Simulation summary

We ran DFT (PBEsol) on Zr₂Ti₅C₃N₄ in R3m and found that its unit-cell volume (hexagonal axes) is 433.5 Å³ and its number of atoms in the cell is 42.

When La₂Ni₂As in Cmcm is calculated with r2SCAN+rVV10, the volume of the conventional unit cell (Z = 4) is 433.2 Å³.

We ran r2SCAN meta-GGA on FePt₂Ni in P4/mmm and found that its cell volume V is 54.09 Å³, its number of atoms in the cell is 4 and its volume per atom is 13.52 Å³.

We ran HSE06 hybrid DFT on Sr₂ZrMnO₆ in Fm3̄m (remark: not the ground state) and found that its cell volume V is 491.4 Å³ and its number of atoms in the cell is 40.

We ran PET-OMat-S (machine-learned potential) on Hf4Al3 in P6/mmm and found that its conventional cell volume (Z = 1) is 134.2 Å³.

When MgCdZn₃S₅ in R3m is calculated with MACE-MPA-0+D3(BJ) (machine-learned potential), the conventional cell volume (hexagonal axes, 30 atoms) is 634.2 Å³.

When GdAl2Si2 in P-3m1 is calculated with r2SCAN meta-GGA, the cell volume (Z = 1) is 101.2 Å³.

We ran r2SCAN meta-GGA on KPbPdF₆ in Imma and found that its cell volume V is 622.1 Å³ and its number of formula units Z is 4.

When B1 ScN is calculated with vdW-DF2, the unit cell volume is 95.84 Å³ and the number of formula units Z is 4.

When BaSr3CaZn in I4/mmm is calculated with PET-OMat-S (machine-learned potential), the volume of the unit cell (24 atoms) is 1093 Å³.

We ran r2SCAN meta-GGA on NpAl2Si in P4/mmm and found that its unit cell volume (4 atoms) is 72.56 Å³.

When Cs₂(HF)(HF₂)Cl in Fmm2 is calculated with r2SCAN meta-GGA, the unit-cell volume (32 atoms) is 681.6 Å³.

We ran r2SCAN+rVV10 on Th₃Pt₂Cl₂ in P3̄m1 and found that its volume of the unit cell (7 atoms) is 194.4 Å³.

We ran DFT (PBE) on HfBe in Cmcm and found that its unit cell volume (8 atoms) is 124.9 Å³.

We ran DFT-LDA on hcp Y in P6₃/mmc and found that its unit cell volume is 60.20 Å³ and its number of atoms in the cell is 2.

When Sn₇Ge₃Si₂ in P3m1 is calculated with GFN1-xTB (tight binding), the unit cell volume is 349.8 Å³ and the number of formula units Z is 1.